First-principles data

According to r²SCAN+rVV10, SnMoSe3Te (P3m1, trigonal) has a conventional cell volume (Z = 1) of 150.3 Å³.

According to DFT-r2SCAN, LaNi4Ge (Cmmm) has a unit-cell volume (Z = 2) of 174.5 Å³.

According to PET-OMAD-S (machine-learned potential), Ca3Zn3Cd (Imm2) has a conventional cell volume (Z = 2) of 340.6 Å³.

At the vdW-DF3-opt2 level, ordered Cs0.5RbNa1.5As (R-3m, rhombohedral) shows a cell volume (hexagonal axes, 24 atoms) of 886.5 Å³.

According to DFT-HSE06, GdCu2 (Imma) has a cell volume V (12 atoms) of 223.8 Å³.

At the DFT-HSE06 level, Ba2MgWN4 (I-4, tetragonal) shows a unit cell volume of 280.0 Å³, a number of formula units Z of 2 and a volume per atom of 17.50 Å³.

According to DFT-PBEsol, Au10SbAs (R32, rhombohedral) has a unit-cell volume (hexagonal axes) of 635.5 Å³ and a number of formula units Z of 3.

According to r²SCAN+rVV10, Hg2Ru2O7 (Fd-3m, cubic) has a unit cell volume (88 atoms) of 1059 Å³ and a volume per atom of 12.03 Å³.

According to DFT-r2SCAN, LiGdSiS4 (I222, orthorhombic) has a volume of the unit cell of 289.9 Å³ and a number of formula units Z of 2.

At the DFT-PBEsol level, URh2Ge2 (I4/mmm, tetragonal) shows a unit cell volume of 168.5 Å³, a number of atoms in the cell of 10 and a volume per atom of 16.85 Å³.

According to Hartree-Fock, K2Na2OSe (P4mm, tetragonal) has a volume of the conventional unit cell of 142.2 Å³ and a number of atoms in the cell of 6.

According to DFT-PBEsol, TiSiC2 (P3m1, trigonal) has a volume of the unit cell (Z = 4) of 184.9 Å³ and a volume per atom of 11.56 Å³.

According to DFT-HSE06, Mg2BeSe3 (Cc, monoclinic) has a cell volume V of 548.9 Å³ and a number of atoms in the cell of 24.

According to PBE0, LiNaAlGaS4 (I-4, tetragonal) has a conventional cell volume of 345.2 Å³, a number of formula units Z of 2 and a volume per atom of 21.57 Å³.

According to DFT-HSE06, Ru2As3Bi (Pm) has a volume of the conventional unit cell of 109.4 Å³ and a number of formula units Z of 1.

According to DFT-r2SCAN, ScWTcOs (F-43m, cubic) has a unit-cell volume (16 atoms) of 248.8 Å³ and a volume per atom of 15.55 Å³.

At the r²SCAN+SOC level, HfRhPtZn (I-4m2, tetragonal) shows a unit-cell volume of 124.1 Å³ and a number of formula units Z of 2.

According to DFT-r2SCAN, Ni6Si2B (P-62m, hexagonal) has a volume of the conventional unit cell of 90.00 Å³ and a number of formula units Z of 1.

According to DFT-r2SCAN, HfZrPd2Sn2 (Pm, monoclinic) has a unit cell volume of 509.8 Å³ and a number of formula units Z of 4.

At the vdW-DF-C09 level, GeInSbSe4 (R3m, rhombohedral) shows a cell volume (hexagonal axes, 21 atoms) of 521.3 Å³.

According to PET-OMat-S (machine-learned potential), LaCuGa2Al (I-4m2, tetragonal) has a cell volume (Z = 2) of 194.2 Å³.

According to DFT-HSE06, cubic inverse perovskite Sr3SiO has a cell volume of 127.9 Å³, a number of formula units Z of 1 and a volume per atom of 25.58 Å³.

At the DFT-r2SCAN level, TiPtAl2 (P4/mmm, tetragonal) shows a volume of the conventional unit cell (4 atoms) of 60.90 Å³.

According to DFT-PBEsol, MgSnZn2Te4 (C2/m, monoclinic) has a cell volume V (Z = 2) of 405.3 Å³.